{"compound": "La4Pt9Ga24", "space_group": "C2/m", "system": "(010) surface", "method": "the study of adsorption in HSE06+D4 (starting from r2SCAN's structures)", "HSE06-D4 Ead of O [eV]": -1.03}
{"compound": "(1 0 0) Sc₅Ge₂Sb₂ surface", "space_group": "Cmce, no. 64", "method": "the study of adsorption in HSE06+D4 (starting from r2SCAN's structures)", "HSE06-D4 Ead of O [eV]": -2.60}